Crystal; Symmetry; Functional; Result
PrPd2Bi; Fm-3m; r²SCAN; "unit cell volume (16 atoms) 349.3 Å³; volume per atom 21.83 Å³"
Au2GaSb; R3m; r²SCAN; "cell volume (hexagonal axes) 256.1 Å³; number of atoms in the cell 12; volume per atom 21.34 Å³"
K2Au2I3Cl3; Fmm2; PBE; cell volume (40 atoms) 1527 Å³
ZrHfPt; P4/nmm; HSE06; "unit cell volume 117.7 Å³; number of formula units Z 2; volume per atom 19.62 Å³"
LiCo6Ge6; P6/mmm; PBEsol; "volume of the unit cell 162.3 Å³; number of formula units Z 1"
Zr4ZnAlC2; P-6m2; PET-OMat-S (machine-learned potential); "unit cell volume (8 atoms) 138.4 Å³; volume per atom 17.30 Å³"
FeAsSb; P2/m; MS0; volume of the unit cell (6 atoms) 103.5 Å³
Cs3CuAu2As2; C2/m; r²SCAN; unit-cell volume (Z = 2) 520.0 Å³
Sc2Zn3Ge; R-3m; PBEsol; "volume of the unit cell (hexagonal axes, Z = 3) 294.0 Å³; volume per atom 16.33 Å³"
Li3Ag8; C2/m; PET-OMAD-S (machine-learned potential); "volume of the conventional unit cell 351.6 Å³; number of atoms in the cell 22"
Ga2InN2Sb; P3m1; r²SCAN+rVV10; cell volume (6 atoms) 109.0 Å³
PdSbAs; Pmn2_1; MS1; "volume of the unit cell 125.2 Å³; number of atoms in the cell 6"
Ag2BeSiSe4; I-42m; revTPSS; "conventional cell volume 356.5 Å³; number of atoms in the cell 16; volume per atom 22.28 Å³"
chalcopyrite zinc tin diarsenide; -; PBE0; "unit cell volume 407.0 Å³; number of formula units Z 4"
TaRhGa; P-6m2; r²SCAN; unit cell volume (Z = 1) 45.54 Å³
NaCl-type magnesium selenide; -; LDA; volume of the conventional unit cell (8 atoms) 156.9 Å³